Calculated properties

[r2SCAN] Zn20Ge2Si18AsN39 [P1]: magnetic moment = 0.00 μB/formula unit
[r2SCAN] AcGaO3 [R-3c]: magnetic moment = 0.00 μB/formula unit
[HSE12] FePt5Zn4 [P4/mmm] (remark: another spin order may be lower): magnetic moment = 3.91 μB/formula unit
[PBEsol] D03 triiron aluminide: magnetic moment = 5.79 μB/formula unit
[PBE0] KNaNiF4 [I4mm]: magnetic moment = 0.00 μB/formula unit
[HLE16] BaCa5Ir2O12 [P1] (remark: another spin order may be lower): magnetic moment = 6.0 μB/formula unit
[r²SCAN+U] CrSbPoO6 [P-31c]: magnetic moment = 0.00 μB/formula unit
[r2SCAN] LuMn4Si3N [Cmcm]: magnetic moment = 10.14 μB/formula unit
[r2SCAN] Zr2RuRh [Fm-3m]: magnetic moment = 0.00 μB/formula unit
[r2SCAN] NaAlSiO4 [I-4]: magnetic moment = 0.00 μB/formula unit
[r2SCAN] PbCaRu2O6 [I-42m] (remark: another spin order may be lower): magnetic moment = 4.01 μB/formula unit
[r2SCAN] Li2MgIn [Fm-3m]: magnetic moment = 0.00 μB/formula unit
[r2SCAN] Sr2Pb [C2/m]: magnetic moment = 0.00 μB/formula unit
[r2SCAN] WFe2CoP2 [Pmn21]: magnetic moment = 4.80 μB/formula unit
[r2SCAN] CdNiPt2O6 [Cmmm]: magnetic moment = 0.00 μB/formula unit
[LAK] B27 iron monoboride: magnetic moment = 2.69 μB/formula unit
[r2SCAN] Pt3In2 [P6_3/mmc]: magnetic moment = 0.00 μB/formula unit
[r2SCAN] La4ReSi5O18 [P1] (remark: the magnetic order is undecided): magnetic moment = 1.00 μB/formula unit
[r2SCAN] ScPdAu2 [I4/mmm]: magnetic moment = 0.00 μB/formula unit
[PBE] CoAgAl2 [P4/mmm] (remark: other calculations of this phase find no net moment): magnetic moment = 0.54 μB/formula unit
[r2SCAN] Ba3Nb6Si4O26 [P31m]: magnetic moment = 0.00 μB/formula unit
[optPBE-vdW] brannerite UTi2O6: magnetic moment = 2.00 μB/formula unit
[LDA] L12 Pt3Mn [Pm-3m]: magnetic moment = 4.23 μB/formula unit
[HSE06] L12 TmAl3 (remark: other calculations of this phase find no net moment): magnetic moment = 1.09 μB/formula unit